Computed values

Formula; Space group; Theory; Bulk modulus by AFQMC [GPa]; Volume by AFQMC [Å³ per atom]; Correction by AFQMC to the volume [%]
In3AlF6; Immm, No. 71; AFQMC on the volume (with the RPA's size correction); 29.3; 17.57; -1.3